tetragonal Ag₃ZnGa₁₂ (No. 123) by r2SCAN meta-GGA => optical dielectric constant (real part, 633 nm) -46, imaginary dielectric function ε2(633 nm) 24